Calculations on Sc5Ga3N8 [#10] with DFT-PBEsol yield a volume of the conventional unit cell (16 atoms) of 169.1 Å³ and a volume per atom of 10.57 Å³.